Calculated properties

Formula & Functional & Remark & Result \\
\hline
InAs$_{1-x}$P$_{x}$ (x = 0.25)–In$_{x}$Ga$_{1-x}$As (x = 0.9375) heterointerface (substrate: GaSb(001)) & HSE06+SOC & - & electron barrier from the first layer into the second -0.121 eV; hole barrier from the first layer into the second -0.074 eV; computed first layer's gap 0.435 eV; computed second layer's gap 0.241 eV \\
NaSbO3/BiAl0.75Ga0.25O3 on BiAl0.75Ga0.25O3(001) & a dielectric-dependent hybrid+SOC & this method failed a lab check: barrier for electrons & electron barrier from the first layer into the second 0.954 eV \\
InAs/In0.8125Ga0.1875As0.25P0.75 on InP(001) & HSE06+SOC & - & electron barrier from the first layer into the second 0.388 eV; hole barrier from the first layer into the second 0.442 eV; computed first layer's gap 0.319 eV; computed second layer's gap 1.15 eV \\
CdSe$_{1-x}$Te$_{x}$ (x = 0.9375)–Hg$_{0.125}$Cd$_{0.875}$S$_{0.125}$Te$_{0.875}$ heterointerface (substrate: CdTe(001)) & HSE06+SOC & - & electron barrier from the first layer into the second -0.251 eV; hole barrier from the first layer into the second -0.060 eV; computed first layer's gap 1.199 eV; computed second layer's gap 0.888 eV \\
KTaO$_{3}$–SrTiO$_{3}$ heterointerface (substrate: SrTiO$_{3}$(001)) & a dielectric-dependent hybrid+SOC & this method failed a lab check: barrier for electrons & electron barrier from the first layer into the second 0.121 eV \\
Cd0.25Mg0.75S0.1875Se0.8125/Hg0.25Mg0.75Se on Hg0.25Mg0.75Se(001) & HSE06+SOC & - & electron barrier from the first layer into the second -0.455 eV; computed second layer's gap 2.11 eV \\
In$_{0.8125}$Al$_{0.0625}$Ga$_{0.125}$As–In$_{x}$Ga$_{1-x}$Sb (x = 0.1875) heterointerface (substrate: GaSb(001)) & HSE06+SOC & - & electron barrier from the first layer into the second 0.720 eV; hole barrier from the first layer into the second -0.614 eV; computed first layer's gap 0.319 eV; computed second layer's gap 0.425 eV \\
In$_{x}$Al$_{1-x}$As (x = 0.5)–In$_{x}$Ga$_{1-x}$As (x = 0.75) heterointerface (substrate: InAs$_{0.0625}$P$_{0.9375}$(001)) & HSE06+SOC & - & electron barrier from the first layer into the second -0.642 eV; hole barrier from the first layer into the second -0.320 eV; computed first layer's gap 1.407 eV; computed second layer's gap 0.445 eV \\